DFT results

r2SCAN predicts that B2 F4 H4 Li2 (space group P-4, tetragonal) has a density of 1.49 g cm⁻³, an E_compound − E_competing phases of 52 meV atom⁻¹ and an E_coh per atom of 4.12 eV atom⁻¹.
rev-vdW-DF2 gives Pb1 S2 Sn1 (space group Pmc2_1, orthorhombic) a volume of 25.9 Å³/atom.
r2SCAN+U gives Mg1 Ni1 O6 Tc2 (space group R3, rhombohedral) a largest site-resolved magnetic moment of 1.66 μ_B, a saturation magnetisation μ_0M_s of 0.22 T and an energy by which FM order is favored over the best competing order of -119 meV per magnetic atom.
PBE predicts that tetragonal sodium borohydride (space group P4_2/nmc, tetragonal) has a magnetic moment per atom of 0.00 μ_B/atom.
HSE06 gives Ba2 Bi1 S4 Tl1 (space group P2/c, monoclinic) a theoretical electronic band gap of 2.29 eV.
r2SCAN gives Li4Co3Cr2O10 (space group R-3m) a theoretical electronic band gap of 0.00 eV.
r2SCAN+rVV10 predicts that Bi1 F2 H1 O1 (space group P2_12_12_1, orthorhombic) has a density of 7.44 g cm⁻³, an E_compound − E_competing phases of 25 meV atom⁻¹ and an E_coh per atom of 3.87 eV atom⁻¹.
r2SCAN predicts that K2SiO3 (potassium metasilicate) (space group Cmcm, orthorhombic) has a theoretical electronic band gap of 4.51 eV.
PET-OMat-S (machine-learned potential) gives fcc Ir (space group Fm-3m) (+6.75% shear strain between [001] and [110]) a strain energy per atom of 52.34 meV atom⁻¹ and a tangential stress of 17.04 GPa.
PBEsol predicts that V3Si2 (space group P4/mbm) has a magnetic moment per atom of 0.00 μ_B/atom.
HSE06 gives Hg2IBr (space group I4mm) a theoretical electronic band gap of 2.25 eV.
LDA gives As1 Ca2 I1 (space group R-3m, rhombohedral) (remark: doubtful) a m_e* of 0.41 m_e.